compound, symmetry, case, method, remark, result
rhombohedral InBi3Te6, R3m, at 300 kelvin, r²SCAN+rVV10, -, lattice thermal conductivity 0.74 W/mK; κ_lat without phonon-isotope scattering 0.75 W/mK; lattice thermal conductivity at a grain size of 100 nm 0.62 W/mK; lattice thermal diffusivity 0.62 mm²/s; isochoric heat capacity per unit volume 1.20 MJ/(m³ K); heat-capacity-weighted anharmonic linewidth (% of frequency) 4.7
orthorhombic MgLiN, -, -, r2SCAN, -, ΔH_f -0.78 eV/atom
CaO(100) with a TaC(100) overlayer, -, -, r²SCAN+rVV10, -, closest atomic contact across the interface 1.99 angstrom; interface dipole (ID) 2.23 eV
BS, R-3m, -, rev-vdW-DF2, -, exfoliation energy per unit area 18.2 meV/Å²
trigonal Ge3Te2Se, P3m1, -, HSE06 + spin-orbit coupling, -, intrinsic σ/τ along the a axis at 300 K 5.6e-05 ×10¹⁸ per Ω m s; intrinsic σ/τ along the a axis at 600 K 0.039 ×10¹⁸ per Ω m s; intrinsic σ/τ along the a axis at 900 K 0.48 ×10¹⁸ per Ω m s; c-axis electrical conductivity per relaxation time σ/τ of the undoped material at 600 K 0.044 ×10¹⁸ per Ω m s; c-axis electrical conductivity per relaxation time σ/τ of the undoped material at 900 K 0.48 ×10¹⁸ per Ω m s
tetragonal In2ZnLa, P4/mmm, -, PBEsol, -, direction-averaged ρλ 17.01 10⁻¹⁶ Ω m²; basal-plane resistivity scaling figure of merit (ρ_0λ) 16.43 10⁻¹⁶ Ω m²; ρλ product along [001] 18.31 10⁻¹⁶ Ω m²; Poisson's ratio (Voigt–Reuss–Hill average) 0.240; longitudinal sound velocity v_l (polycrystalline) 3.866 km/s; isotropic aggregate V_S 2.262 km/s
tetragonal CuTiHf (110) surface, P4/nmm, 6.5 Å thick film, r²SCAN+rVV10, -, DOS within ~0.2 eV of E_F 1.321 states/eV per atom
monoclinic CoLa4Cl5, C2/m, -, r²SCAN+rVV10, -, Co-site V_zz 24.9 ×10²¹ V/m²; quadrupole asymmetry parameter for cobalt 0.06; magnitude of the Co quadrupole coupling constant 253 MHz; frequency of the uppermost Co NQR line 54.2 MHz
Cs2RbMn2F7, I4/mmm, -, r²SCAN+U, -, m_h* (ab plane) 28 mₑ
tetragonal IrLaCaSr2, P4/mmm, "substitutional Ni on the Ir site, 1 of 6 replaced", vdW-DF-C09, doubtful: it includes the strain energy of another functional's geometry, ΔE_sub 1.10 eV
BaGa4O7, Pmn21, "interstitial Ga, in the growth that favours it most", r²SCAN with HSE06 band edges, further charges may be stable, ΔE_f(q = +3) with the Fermi energy at the VBM -6.73 eV; ΔE_f(q = +2) with the Fermi energy at the VBM -4.45 eV; ΔE_f(q = +1) with the Fermi energy at the VBM -1.60 eV; ΔE_f(q = 0) with the Fermi energy at the VBM 2.94 eV
Rb2AgBiCl6, I4/m, -, r²SCAN shifted to the HSE06 gap + spin-orbit coupling, -, RI (long-wavelength limit) 1.99; ε_∞ 3.96; n at 589 nm 2.13; optical birefringence (λ → ∞) 0.025; birefringence value (Δn) at λ = 589 nm 0.035; constringence 7.2
orthorhombic AlCo2La2C, Immm, -, r2SCAN, -, C-site V_zz -3.20 ×10²¹ V/m²; quadrupole asymmetry parameter for carbon 0.01
Ca4ZnO5, I4, -, r2SCAN, -, mean atomic volume 13.0 Å³ per atom
Sr3Zn2Ga4, P-6m2, -, r2SCAN, -, mean atomic volume 25.7 Å³ per atom
cubic RuSe2, -, -, r2SCAN, -, K_0 149 GPa
rhombohedral Co12HoB6, R-3m, -, r2SCAN, -, B-site V_zz 0.73 ×10²¹ V/m²; quadrupole asymmetry parameter for boron 0.67; magnitude of the B quadrupole coupling constant 0.721 MHz; frequency of the uppermost B NQR line 0.386 MHz
orthorhombic In9Au2Sr3, Immm, -, r2SCAN, -, Au–In nearest-neighbor distance 2.87 angstrom; nearest-neighbour spacing d(In–In) 2.93 angstrom; Sr–Au nearest-neighbor distance 3.40 angstrom; Sr–In nearest-neighbor distance 3.48 angstrom
Mg(HSeO3)2, P21/c, -, r2SCAN, -, band center of the strongest IR absorption 2946 cm⁻¹; highest infrared intensity among the vibrational modes 4227 km/mol; ΣI_IR 10472 km/mol; highest polar longitudinal optical phonon frequency 3043 cm⁻¹
cubic MoMgBa2O6, Fm-3m, "substitutional Al on the Mg site, at the chemical potential limit most favorable to the defect", r²SCAN with HSE06 band edges, further charges may be stable, ΔE_f(q = +1) with the Fermi energy at the VBM -2.53 eV
2H-WS2, -, sheared by +3.38% between the [11-20] and [0001] axes, HSE06+D3, -, lowest zone-center optical phonon frequency (negative if imaginary) 18.82 cm⁻¹
tetragonal AlPt4Ni3, I4/mmm, -, r²SCAN + spin-orbit coupling, -, μ₀M_spin 0.37 T
Rb2AgCl3, Pnma, -, r²SCAN+rVV10 shifted to the HSE06 gap, -, direct absorption onset at α = 1 μm⁻¹ 4.55 eV; calculated blueshift of the absorption onset from the bandgap 0.04 eV; direct absorption onset at α = 10 μm⁻¹ 5.64 eV; absorption coefficient at 589 nm from direct transitions 0.00 per μm; η_max of an ideal 0.5 μm thick solar cell (direct transitions only) 0.0 %
trigonal La4O5Te, P-3m1, -, r2SCAN, -, magnetization M 0.00 Bohr magnetons per atom